DFT results

Crystal	Space group	Functional	Result
LuZn2	Imma	DFT (r2SCAN)	magnitude of e²qQ/h at the Zn site 15.9 MHz; maximum zinc nuclear quadrupole resonance (NQR) frequency 4.76 MHz
Pd8 Sc1 Ti2	C2/m	DFT (r2SCAN)	magnitude of e²qQ/h at the Ti site 3.61 MHz; maximum titanium nuclear quadrupole resonance (NQR) frequency 0.699 MHz
Cr2 Dy1 Ge2	I4/mmm	DFT (r2SCAN)	magnitude of e²qQ/h at the Ge site 36.0 MHz; maximum germanium nuclear quadrupole resonance (NQR) frequency 6.01 MHz
C12H10Cl2HgN2O4	P-1	r2SCAN+rVV10	magnitude of e²qQ/h at the Cl site 16.6 MHz; maximum chlorine nuclear quadrupole resonance (NQR) frequency 8.50 MHz
ordered Pd3Ga0.5Al0.5	P4/mmm	DFT (r2SCAN)	magnitude of e²qQ/h at the Al site 0.442 MHz; maximum aluminum nuclear quadrupole resonance (NQR) frequency 0.133 MHz
1:2 ordered perovskite barium calcium niobate	-	DFT (r2SCAN)	magnitude of e²qQ/h at the Nb site 11.3 MHz; maximum niobium nuclear quadrupole resonance (NQR) frequency 1.88 MHz
LaNi2PtB	Imma	DFT (r2SCAN)	magnitude of e²qQ/h at the Ni site 14.9 MHz; maximum nickel nuclear quadrupole resonance (NQR) frequency 8.33 MHz; main component V_zz of the EFG tensor at B -0.63 ×10²¹ V/m²; (V_xx − V_yy)/V_zz at the B site 0.84; magnitude of e²qQ/h at the B site 0.614 MHz; maximum boron nuclear quadrupole resonance (NQR) frequency 0.341 MHz
SrScAsO	Pmc21	DFT (r2SCAN)	magnitude of e²qQ/h at the Sc site 34.5 MHz; maximum scandium nuclear quadrupole resonance (NQR) frequency 7.12 MHz; main component V_zz of the EFG tensor at As 2.59 ×10²¹ V/m²; (V_xx − V_yy)/V_zz at the As site 0.09; magnitude of e²qQ/h at the As site 19.5 MHz; maximum arsenic nuclear quadrupole resonance (NQR) frequency 9.77 MHz
C11H14N2OS	P-1	r2SCAN+rVV10	magnitude of e²qQ/h at the S site 34.0 MHz; maximum sulfur nuclear quadrupole resonance (NQR) frequency 18.5 MHz
Bi1 Ca2 Ni1 O6	P2_1/m	r2SCAN+U	magnitude of e²qQ/h at the Bi site 220 MHz; maximum bismuth nuclear quadrupole resonance (NQR) frequency 35.6 MHz
Hf4AlP	P4/mcc	DFT (r2SCAN)	magnitude of e²qQ/h at the Al site 3.57 MHz; maximum aluminum nuclear quadrupole resonance (NQR) frequency 1.07 MHz; main component V_zz of the EFG tensor at P 7.37 ×10²¹ V/m²; (V_xx − V_yy)/V_zz at the P site 0.00
Cl1 O3 Sm1 Ti1	C2/m	DFT (r2SCAN)	magnitude of e²qQ/h at the Cl site 1.98 MHz; maximum chlorine nuclear quadrupole resonance (NQR) frequency 1.14 MHz
Ca3 Li2 Mg1 N6 Si2	C2/m	DFT (r2SCAN)	magnitude of e²qQ/h at the Mg site 20.6 MHz; maximum magnesium nuclear quadrupole resonance (NQR) frequency 6.16 MHz
Co1 La1 Si2	R-3m	DFT (r2SCAN)	magnitude of e²qQ/h at the Co site 16.2 MHz; maximum cobalt nuclear quadrupole resonance (NQR) frequency 3.47 MHz; main component V_zz of the EFG tensor at Si 1.25 ×10²¹ V/m²; (V_xx − V_yy)/V_zz at the Si site 0.00
B1 In1 Nb2	P6_3/mmc	DFT (r2SCAN)	magnitude of e²qQ/h at the In site 399 MHz; maximum indium nuclear quadrupole resonance (NQR) frequency 66.4 MHz; main component V_zz of the EFG tensor at B 0.06 ×10²¹ V/m²; (V_xx − V_yy)/V_zz at the B site 0.00; magnitude of e²qQ/h at the B site 0.061 MHz; maximum boron nuclear quadrupole resonance (NQR) frequency 0.030 MHz
Hf1 Nb1 Sn1	I4mm	DFT (r2SCAN)	magnitude of e²qQ/h at the Nb site 30.3 MHz; maximum niobium nuclear quadrupole resonance (NQR) frequency 5.05 MHz; main component V_zz of the EFG tensor at Sn -1.88 ×10²¹ V/m²; (V_xx − V_yy)/V_zz at the Sn site 0.00
Ba2 Sb2 Sc1	Ibam	r2SCAN+rVV10	magnitude of e²qQ/h at the Sc site 15.4 MHz; maximum scandium nuclear quadrupole resonance (NQR) frequency 3.28 MHz; main component V_zz of the EFG tensor at Sb 7.97 ×10²¹ V/m²; (V_xx − V_yy)/V_zz at the Sb site 0.24; magnitude of e²qQ/h at the Sb site 105 MHz; maximum antimony nuclear quadrupole resonance (NQR) frequency 31.0 MHz
MoCoGe	Pnma	DFT (r2SCAN)	magnitude of e²qQ/h at the Co site 15.3 MHz; maximum cobalt nuclear quadrupole resonance (NQR) frequency 3.24 MHz; main component V_zz of the EFG tensor at Ge -1.91 ×10²¹ V/m²; (V_xx − V_yy)/V_zz at the Ge site 0.83; magnitude of e²qQ/h at the Ge site 9.03 MHz; maximum germanium nuclear quadrupole resonance (NQR) frequency 1.42 MHz
Br4 K1 Sb1	C2/c	r2SCAN+rVV10	magnitude of e²qQ/h at the Sb site 24.2 MHz; maximum antimony nuclear quadrupole resonance (NQR) frequency 6.41 MHz
NaHg2OsO4	I-4m2	r2SCAN+rVV10	magnitude of e²qQ/h at the O site 4.22 MHz; maximum oxygen nuclear quadrupole resonance (NQR) frequency 1.14 MHz
As2 Cs2 V1	Ibam	r2SCAN+rVV10	magnitude of e²qQ/h at the V site 3.43 MHz; maximum vanadium nuclear quadrupole resonance (NQR) frequency 0.731 MHz; main component V_zz of the EFG tensor at As 13.6 ×10²¹ V/m²; (V_xx − V_yy)/V_zz at the As site 0.45; magnitude of e²qQ/h at the As site 102 MHz; maximum arsenic nuclear quadrupole resonance (NQR) frequency 52.9 MHz
Ba2NiC2	P-3m1	DFT (r2SCAN)	magnitude of e²qQ/h at the Ni site 29.6 MHz; maximum nickel nuclear quadrupole resonance (NQR) frequency 14.8 MHz; main component V_zz of the EFG tensor at C -4.37 ×10²¹ V/m²; (V_xx − V_yy)/V_zz at the C site 0.00
La2LuRhO6	P21/c	DFT (r2SCAN)	magnitude of e²qQ/h at the Lu site 177 MHz; maximum lutetium nuclear quadrupole resonance (NQR) frequency 35.7 MHz; main component V_zz of the EFG tensor at Rh 1.47 ×10²¹ V/m²; (V_xx − V_yy)/V_zz at the Rh site 0.80
ordered Hf0.8Ti0.2N	I4/m	DFT (r2SCAN)	magnitude of e²qQ/h at the Ti site 7.80 MHz; maximum titanium nuclear quadrupole resonance (NQR) frequency 1.67 MHz